Within DFT (r2SCAN), Mg2CdZnS4 (I-42m) is found to have a volume of the unit cell of 359.5 Å³ and a number of formula units Z of 2.
Fr3ZnH5 (I4/mcm) was studied in DFT (r2SCAN), where its cell volume equals 882.4 Å³, its number of atoms in the cell equals 36 and its volume per atom equals 24.51 Å³.
Within rev-vdW-DF2, Ge2SeTe (P21/m) is found to have a unit cell volume (8 atoms) of 204.6 Å³.
Cs2Pd(SO4)2 (P-1) was studied in DFT (r2SCAN), where its unit cell volume (13 atoms) equals 256.1 Å³.
Within DFT (r2SCAN), Na4Pt4Cu3Ag (C2/m) is found to have a cell volume V of 405.8 Å³ and a number of atoms in the cell of 24.
Zr3O (R-3c) was studied in DFT (r2SCAN), where its cell volume V (hexagonal axes) equals 431.8 Å³ and its number of atoms in the cell equals 24.
Within MEAM (force field), Mn2FeCo (P4mm) is found to have a unit cell volume of 47.23 Å³ and a number of atoms in the cell of 4.
Within DFT (r2SCAN), Ba8Sr4Au3 (P-3m1) is found to have a unit cell volume (15 atoms) of 818.1 Å³.
Na3PaCl7 (Cm) was studied in r2SCAN+rVV10, where its volume of the conventional unit cell (22 atoms) equals 567.2 Å³ and its volume per atom equals 25.78 Å³.
KLi2BN2 (I4/mmm) was studied in DFT (r2SCAN), where its unit cell volume (12 atoms) equals 140.0 Å³ and its volume per atom equals 11.67 Å³.
Within HSEsol, SrCu2P4 (I4/mmm) is found to have a cell volume of 253.7 Å³ and a number of formula units Z of 2.
V2Se5 (Pmmn) was studied in DFT (PBEsol), where its volume of the unit cell (Z = 2) equals 347.1 Å³.